DFT results

1. MnNpF6 [Fm-3m]: DFT-HSE06 calculated smallest direct gap 3.64 eV
2. Ag24OS7Br8 [P-1]: r²SCANh calculated smallest direct gap 1.29 eV, bandgap calculated with spin–orbit coupling (SOC) 1.21 eV, calculated density 6.60 g/cm³, E_compound − E_competing phases 55 meV/atom